Compound	Symmetry	Case	Functional	Result
La3CSb	Cmcm	-	r2SCAN+rVV10	states at Fermi level with spin-orbit coupling 0.64 per eV per atom
Ca2Cu4Al5	Fmmm	-	DFT-r2SCAN	quadrupole coupling size (Cu) 9.91 MHz; highest NQR line (Cu) 5.21 MHz
Co2Si	Fm-3m	on the lattice of Ir2Si	DFT (LDA)	lowest optical phonon at the zone centre (negative if imaginary) 145.0 cm⁻¹
SrAuScS3	Pnma	-	r2SCAN shifted to the HSE06 gap	refractive index at 589 nm (along a) 2.95; refractive index at 589 nm (along b) 2.96; refractive index at 589 nm (along c) 2.99
KCuTe	P63/mmc	-	r2SCAN+rVV10	shear modulus 23 GPa; Young's modulus 56 GPa
SrZnTeO5	C2/c	-	DFT-r2SCAN	electrons per atom (filled shells, Zn 3d) 9.9; band centre from the valence band top (filled shells, Zn 3d) -4.07 eV; electrons per atom (filled shells, Te 5s) 0.7; band centre from the valence band top (filled shells, Te 5s) -9.59 eV; electrons per atom (filled shells, Te 5p) 1.2; band centre from the valence band top (filled shells, Te 5p) -5.42 eV
rhombohedral Al2O3(0001) on an InSe(0001) [P6_3/mmc] substrate	-	-	r2SCAN+rVV10 with HSE06 band edges	valence offset (film less substrate) -1.06 eV; conduction offset (film less substrate) 6.02 eV
Fm-3m Pt(111) on C2/m As2Te3(100)	-	-	r2SCAN+rVV10	shortest distance across 2.37 Å; interface dipole 1.32 eV